formula	symmetry	theory	result
NiRh₄Ir intermetallic	Cmc2₁	DFT (r2SCAN)	energy above hull 49 meV/atom; cohesive energy 5.56 eV/atom; states at Fermi level 1.25 per eV per atom; unenhanced Sommerfeld coefficient 17.70 mJ/(mol K²); density 13.65 g/cm³; formation energy with spin-orbit coupling 0.027 eV/atom
IrPd₈ intermetallic	I4/mmm	DFT (r2SCAN)	energy above hull 63 meV/atom; cohesive energy 4.37 eV/atom; states at Fermi level 1.24 per eV per atom; unenhanced Sommerfeld coefficient 26.28 mJ/(mol K²); density 12.91 g/cm³; formation energy with spin-orbit coupling 0.054 eV/atom
TaP2Se6	R3	r2SCAN+rVV10	energy above hull 54 meV/atom; cohesive energy 3.84 eV/atom; states at Fermi level 0.37 per eV per atom; unenhanced Sommerfeld coefficient 7.92 mJ/(mol K²); density 5.32 g/cm³; formation energy with spin-orbit coupling -0.323 eV/atom
SrCaMgGa intermetallic	F4̄3m	DFT (r2SCAN)	energy above hull 88 meV/atom; cohesive energy 2.34 eV/atom; states at Fermi level 0.57 per eV per atom; unenhanced Sommerfeld coefficient 5.40 mJ/(mol K²); density 3.12 g/cm³
Pd5InBi	P4/mmm	DFT (r2SCAN)	energy above hull 14 meV/atom; cohesive energy 3.99 eV/atom; states at Fermi level 0.20 per eV per atom; unenhanced Sommerfeld coefficient 3.22 mJ/(mol K²); density 11.33 g/cm³; formation energy with spin-orbit coupling -0.370 eV/atom
La₃Cu₂In₉ intermetallic	Immm	DFT (r2SCAN)	energy above hull 62 meV/atom; cohesive energy 3.40 eV/atom; states at Fermi level 0.42 per eV per atom; unenhanced Sommerfeld coefficient 14.0 mJ/(mol K²); density 7.55 g/cm³
yttrium palladium silicide Y₂PdSi₃	Imm2	DFT (r2SCAN)	energy above hull 56 meV/atom; cohesive energy 5.30 eV/atom; states at Fermi level 0.48 per eV per atom; unenhanced Sommerfeld coefficient 6.72 mJ/(mol K²); density 5.26 g/cm³
Sc₃Co intermetallic	Pnma	DFT (r2SCAN)	energy above hull 27 meV/atom; cohesive energy 4.32 eV/atom; states at Fermi level 1.07 per eV per atom; unenhanced Sommerfeld coefficient 10.08 mJ/(mol K²); density 3.95 g/cm³